First-principles data

Calculations on ordered Mg₀.₄Hg₀.₆Te (space group I4̄m2, tetragonal) with TASK yield a computed Eg of 1.12 eV.

With r2SCAN meta-GGA, we obtain for intermetallic ScMg₂Ag (space group Cmcm, orthorhombic) a position of the reflectivity dip of 420 nm and a reflectance at the dip minimum of 43 %.

With r2SCAN+rVV10, we obtain for C₁₈H₁₄Cl₂CoN₄ (space group Pc, monoclinic) a 1s orbital population per H atom (occupied states) of 0.7, a VBM-referenced center of mass of the occupied H 1s partial DOS of -6.65 eV, a 3p orbital population per Cl atom (occupied states) of 5.6 and a VBM-referenced center of mass of the occupied Cl 3p partial DOS of -2.25 eV.

With r2SCAN with HSE06 band edges, we obtain for Si_S in olivine-type Mg₂SiS₄ (site 8d at 0.17 0.52 0.25, in the growth that favours it most) (remark: further charges may be stable) a defect formation energy at the valence band maximum (q = +4) of -1.13 eV, a defect formation energy at the valence band maximum (q = +3) of -0.31 eV, a defect formation energy at the valence band maximum (q = +2) of 0.07 eV, a defect formation energy at the valence band maximum (q = +1) of 1.58 eV, a defect formation energy at the valence band maximum (q = 0) of 3.62 eV and a defect formation energy at the valence band maximum (q = -1) of 6.12 eV.

Calculations on (H3O)Nd(SO4)2 (space group P21/c) with HSE06 hybrid DFT (remark: 4f levels left out) yield a computed Eg of 7.56 eV.

Calculations on Sc₄SbS₂ (space group C2/m, monoclinic) with r2SCAN+rVV10 yield a bulk elastic modulus of 71 GPa.

Calculations on aluminium trichloride (AlCl₃) (space group P2₁/c, monoclinic) (at 8 GPa) with G0W0+BSE yield a ground-state direct-exciton binding energy of 0.626 eV and an index of refraction n at a wavelength of 589 nm accounting for electron-hole attraction of 1.963. In the lab, AlCl3 (hexagonal) at ambient pressure shows a refractive index of 1.56 (at 589 nm).

Calculations on calcium iridium arsenide (Ca₂Ir₃As₄) (space group Fmmm, orthorhombic) with r2SCAN meta-GGA yield a 5d orbital population per Ir atom (occupied states) of 7.9, an Ir 5d-band center vs. EF (occupied states) of -3.59 eV, a 4s orbital population per As atom (occupied states) of 1.8, an As 4s-band center vs. EF (occupied states) of -11.60 eV, a 4p orbital population per As atom (occupied states) of 3.7 and an As 4p-band center vs. EF (occupied states) of -4.15 eV.

With r2SCAN meta-GGA, we obtain for barium niobium molybdenum oxide (Ba₇Nb₄MoO₂₀) (space group P3m1, trigonal) a Vzz(Mo) of 1.07 ×10²¹ V/m², an asymmetry parameter of the electric field gradient at Mo of 0.00, an unsigned quadrupole coupling constant (QCC) of Mo of 0.569 MHz and a maximum molybdenum nuclear quadrupole resonance (NQR) frequency of 0.171 MHz.

Calculations on F_O in rubidium niobate (RbNbO₃) (space group P4mm, tetragonal) (site 2c at 0.5 0 0.6) with HSE06 hybrid DFT yield an E(1+/0) - E_VBM of 3.05 eV and an E_CBM - E(1+/0) of 0.01 eV.

With r2SCAN+rVV10, we obtain for C₁₆H₁₈Br₂N₂Zn (space group P2₁/m, monoclinic) a 2p orbital population per N atom (occupied states) of 3.6, a VBM-referenced center of mass of the occupied N 2p partial DOS of -4.96 eV, a 1s orbital population per H atom (occupied states) of 0.7, a VBM-referenced center of mass of the occupied H 1s partial DOS of -5.08 eV, a 3d orbital population per Zn atom (occupied states) of 10 and a VBM-referenced center of mass of the occupied Zn 3d partial DOS of -5.30 eV.

Calculations on Hg₃Zn₃Se₄Te₂ (space group Cm, monoclinic) (-1.6% biaxial strain in the (100) plane) with DFT (PBEsol) yield a V/N of 27.0 A^3/atom.